- Al2HfO5 (space group Cmcm, #63): r2SCAN meta-GGA density 5.89 g/cm³, energy above the convex hull of competing phases 99 meV atom⁻¹, cohesive energy (E_coh) 6.88 eV/atom